Calculated properties

r2SCAN run on trigonal Mo3MnAl2C2 (P3m1, #156) finished: net moment per formula unit = 2.18 μB
r2SCAN run on monoclinic TaOBr3 (P21/m, #11) finished: total magnetic moment per formula unit = 0.00 μB
r2SCAN run on tetragonal Ti5Al2Sn (I4/mcm, #140) finished: magnetic moment = 2.11 μB/formula unit
r2SCAN+rVV10 run on La2O2(O2) (P-1) finished: total spin moment = 0.00 μB per formula unit
r2SCAN run on monoclinic HfZrNiP (P21/m, #11) finished: magnetic moment = 0.00 μB per formula unit
r2SCAN run on Ba2FeReO6 (P63mc) finished: total magnetic moment per formula unit = 3.0 μB
r2SCAN+rVV10 run on tetragonal PmMgIn2 (P4/mmm, #123) (remark: 4f moments left out) finished: total magnetic moment per formula unit = 0.00 μB
r2SCAN+rVV10 run on monoclinic HfTiSe3 (P21/m, #11) finished: magnetic moment per formula unit = 0.00 μB
r2SCAN run on RhPd2 (P-3m1) finished: total magnetic moment = 2.1 μB per formula unit
LDA run on hexagonal Ni5Al (P-62m, #189) finished: magnetic moment = 0.69 μB per formula unit
r2SCAN+rVV10 run on monoclinic CdBeSe2 (Cc, #9) finished: magnetic moment per formula unit = 0.00 μB
PBEsol run on MoCr47C48 (P-62m) finished: magnetic moment = 0.00 μB per formula unit
r2SCAN run on tetragonal ZrNi2Rh (P4/mmm, #123) finished: magnetic moment = 0.62 μB/formula unit
r2SCAN run on cubic Sr2LuFeO6 (Fm-3m, #225) (remark: not the ground state) finished: magnetic moment per formula unit = 3.0 μB
r2SCAN run on BaNi3Sb3 (Pm-3) finished: total spin moment = 0.00 μB per formula unit
r2SCAN+SOC run on LaU3As4 (Pm-3m) (remark: doubtful: the cells may be in different spin or electronic states, so their differences needn't come from the stated change; another spin order may be lower) finished: total magnetic moment per formula unit = 7.16 μB